Calculated properties

ramsdellite MnO2 in Pnma, no. 62 | PBEsol (remark: not the ground state) | cell volume 118.1 Å³ | number of atoms in the cell 12 | volume per atom 9.840 Å³
CsIn5S8 in C2/m, no. 12 | r²SCAN | cell volume (Z = 2) 684.8 Å³
CoCuPd8 in Cmmm, no. 65 | EAM (force field) | cell volume 283.3 Å³ | number of formula units Z 2
RhFe7 in Fm-3m | r²SCAN | cell volume 401.4 Å³ | number of atoms in the cell 32 | volume per atom 12.54 Å³
Ce3(PO4)4 in P-1, no. 2 | r²SCAN+U | cell volume (Z = 2) 571.8 Å³
wurtzite AlP in P63mc, no. 186 | PBE | cell volume 83.54 Å³ | number of formula units Z 2 | volume per atom 20.88 Å³
TiWPtAl3 in Amm2, no. 38 | r²SCAN | cell volume (12 atoms) 180.5 Å³
CsKZn2As2 in P-3m1 | PBEsol+D3 | cell volume 164.6 Å³ | number of formula units Z 1 | volume per atom 27.43 Å³
InGa2AlSb4 in Cm, no. 8 | PET-OMAD-S (machine-learned potential) | cell volume 481.6 Å³ | number of formula units Z 2
Pd2Cu2Ag3 in Cm, no. 8 | r²SCAN | cell volume 210.2 Å³ | number of formula units Z 2
ordered Mg0.5Zn0.5Rh in Fm-3m, no. 225 | WC | cell volume (16 atoms) 223.4 Å³
BaYPdNiO5 in P4mm, no. 99 | r²SCAN-L | cell volume (9 atoms) 116.8 Å³